First-principles data

Formula  Space group  Method  Result
B20 TcSi  -  DFT-r2SCAN  field gradient Vzz (Tc) -2.13 ×10²¹ V/m²; field gradient's asymmetry (Tc) 0.00; quadrupole coupling size (Tc) 6.66 MHz; highest NQR line (Tc) 1.11 MHz; field gradient Vzz (Si) -3.40 ×10²¹ V/m²; field gradient's asymmetry (Si) 0.00
RbYSnS3  Pnma  r2SCAN+rVV10  field gradient Vzz (Rb) -4.64 ×10²¹ V/m²; field gradient's asymmetry (Rb) 0.20; quadrupole coupling size (Rb) 15.0 MHz; highest NQR line (Rb) 7.54 MHz; field gradient Vzz (Y) 2.21 ×10²¹ V/m²; field gradient's asymmetry (Y) 0.16
Ba2Pt3AgSi4  P-4m2  DFT-r2SCAN  field gradient Vzz (Ba) 3.46 ×10²¹ V/m²; field gradient's asymmetry (Ba) 0.64; quadrupole coupling size (Ba) 19.8 MHz; highest NQR line (Ba) 10.5 MHz; field gradient Vzz (Ag) 4.45 ×10²¹ V/m²; field gradient's asymmetry (Ag) 0.00
Mg₆Rh₅Sn  Immm, #71  DFT-r2SCAN  field gradient Vzz (Sn) 12.8 ×10²¹ V/m²; field gradient's asymmetry (Sn) 0.34
Fr2LiNbSe4  Fddd  r2SCAN+rVV10  field gradient Vzz (Fr) 5.53 ×10²¹ V/m²; field gradient's asymmetry (Fr) 0.31; field gradient Vzz (Li) -0.047 ×10²¹ V/m²; field gradient's asymmetry (Li) 0.33; quadrupole coupling size (Li) 0.045 MHz; highest NQR line (Li) 0.023 MHz
AlAmTeO₆  P-31c, #163  DFT-r2SCAN  field gradient Vzz (Al) 0.40 ×10²¹ V/m²; field gradient's asymmetry (Al) 0.26; quadrupole coupling size (Al) 1.41 MHz; highest NQR line (Al) 0.418 MHz; field gradient Vzz (Te) 2.32 ×10²¹ V/m²; field gradient's asymmetry (Te) 0.34
Sc₂FeCo₂  Immm, #71  DFT-r2SCAN  field gradient Vzz (Co) 4.49 ×10²¹ V/m²; field gradient's asymmetry (Co) 0.10; quadrupole coupling size (Co) 45.6 MHz; highest NQR line (Co) 9.76 MHz
Mg₃Pd₂Cu  Cmmm, #65  DFT-r2SCAN  field gradient Vzz (Pd) -1.83 ×10²¹ V/m²; field gradient's asymmetry (Pd) 0.32; quadrupole coupling size (Pd) 29.2 MHz; highest NQR line (Pd) 8.59 MHz; field gradient Vzz (Cu) 0.74 ×10²¹ V/m²; field gradient's asymmetry (Cu) 0.25
Y₂Ag₃ScTe₆  C2/m, #12  r2SCAN+rVV10  field gradient Vzz (Y) -1.30 ×10²¹ V/m²; field gradient's asymmetry (Y) 0.06; field gradient Vzz (Sc) 0.91 ×10²¹ V/m²; field gradient's asymmetry (Sc) 0.07; quadrupole coupling size (Sc) 4.82 MHz; highest NQR line (Sc) 1.03 MHz
Nb₆Cr₅Al  Immm, #71  DFT-r2SCAN  field gradient Vzz (Al) 0.16 ×10²¹ V/m²; field gradient's asymmetry (Al) 0.85; quadrupole coupling size (Al) 0.557 MHz; highest NQR line (Al) 0.151 MHz
NaCrGeS₃  P2₁/m, #11  r2SCAN+rVV10  field gradient Vzz (Na) -0.66 ×10²¹ V/m²; field gradient's asymmetry (Na) 0.53; quadrupole coupling size (Na) 1.66 MHz; highest NQR line (Na) 0.867 MHz; field gradient Vzz (Cr) 0.43 ×10²¹ V/m²; field gradient's asymmetry (Cr) 0.49
MnSb₃  Pnma, #62  DFT-r2SCAN  field gradient Vzz (Mn) -1.25 ×10²¹ V/m²; field gradient's asymmetry (Mn) 0.80; quadrupole coupling size (Mn) 9.96 MHz; highest NQR line (Mn) 2.72 MHz
Ag₅Cr₂F₁₂  C2/m, #12  r2SCAN+U  field gradient Vzz (Cr) -7.07 ×10²¹ V/m²; field gradient's asymmetry (Cr) 0.38; quadrupole coupling size (Cr) 25.6 MHz; highest NQR line (Cr) 13.1 MHz
Ti₂NiSi₂  C2/m, #12  DFT-r2SCAN  field gradient Vzz (Ni) 1.95 ×10²¹ V/m²; field gradient's asymmetry (Ni) 0.43; quadrupole coupling size (Ni) 7.64 MHz; highest NQR line (Ni) 3.94 MHz
AgSbS  Pnma, #62  r2SCAN+rVV10  field gradient Vzz (Ag) 7.97 ×10²¹ V/m²; field gradient's asymmetry (Ag) 0.17; field gradient Vzz (Sb) 21.3 ×10²¹ V/m²; field gradient's asymmetry (Sb) 0.92; quadrupole coupling size (Sb) 280 MHz; highest NQR line (Sb) 75.1 MHz
Tl₂PaCl₇  C2/c, #15  r2SCAN+rVV10  field gradient Vzz (Tl) 5.11 ×10²¹ V/m²; field gradient's asymmetry (Tl) 0.60; field gradient Vzz (Pa) -18.7 ×10²¹ V/m²; field gradient's asymmetry (Pa) 0.55
RaLaNiRuO6  I-4  r2SCAN+U  field gradient Vzz (Ni) 1.18 ×10²¹ V/m²; field gradient's asymmetry (Ni) 0.43; quadrupole coupling size (Ni) 4.64 MHz; highest NQR line (Ni) 2.39 MHz; field gradient Vzz (Ru) 1.06 ×10²¹ V/m²; field gradient's asymmetry (Ru) 0.17
BaAg₅Al₂  Immm, #71  DFT-r2SCAN  field gradient Vzz (Ba) 4.58 ×10²¹ V/m²; field gradient's asymmetry (Ba) 0.93; quadrupole coupling size (Ba) 26.1 MHz; highest NQR line (Ba) 14.9 MHz; field gradient Vzz (Al) -1.99 ×10²¹ V/m²; field gradient's asymmetry (Al) 0.71
Bi₂In₂Te₅  P-3m1, #164  r2SCAN+rVV10  field gradient Vzz (Bi) 1.18 ×10²¹ V/m²; field gradient's asymmetry (Bi) 0.00; quadrupole coupling size (Bi) 12.0 MHz; highest NQR line (Bi) 2.00 MHz; field gradient Vzz (In) 3.80 ×10²¹ V/m²; field gradient's asymmetry (In) 0.00
ZnRuTaO₆  P4₂nm, #102  DFT-r2SCAN  field gradient Vzz (Zn) 1.25 ×10²¹ V/m²; field gradient's asymmetry (Zn) 0.58; quadrupole coupling size (Zn) 3.69 MHz; highest NQR line (Zn) 1.05 MHz; field gradient Vzz (Ru) 1.20 ×10²¹ V/m²; field gradient's asymmetry (Ru) 0.73
BaSnGeO₅  C2/c, #15  DFT-r2SCAN  field gradient Vzz (Ba) 17.7 ×10²¹ V/m²; field gradient's asymmetry (Ba) 0.45; quadrupole coupling size (Ba) 101 MHz; highest NQR line (Ba) 52.1 MHz; field gradient Vzz (Sn) -19.1 ×10²¹ V/m²; field gradient's asymmetry (Sn) 0.57
ZrMo2Mn9  Cm  DFT-r2SCAN  field gradient Vzz (Zr) -4.10 ×10²¹ V/m²; field gradient's asymmetry (Zr) 0.69; quadrupole coupling size (Zr) 17.4 MHz; highest NQR line (Zr) 4.86 MHz
SrPdCu₄  F-43m, #216  DFT-r2SCAN  field gradient Vzz (Sr) 0.00 ×10²¹ V/m²; field gradient Vzz (Pd) 0.00 ×10²¹ V/m²; field gradient Vzz (Cu) -4.03 ×10²¹ V/m²; field gradient's asymmetry (Cu) 0.00; quadrupole coupling size (Cu) 21.4 MHz; highest NQR line (Cu) 10.7 MHz
zeolite Li-ABW (LiAlSiO₄·H₂O)  -  DFT-r2SCAN  field gradient Vzz (Li) 0.038 ×10²¹ V/m²; field gradient's asymmetry (Li) 0.24; quadrupole coupling size (Li) 0.037 MHz; highest NQR line (Li) 0.019 MHz; field gradient Vzz (Al) -0.72 ×10²¹ V/m²; field gradient's asymmetry (Al) 0.38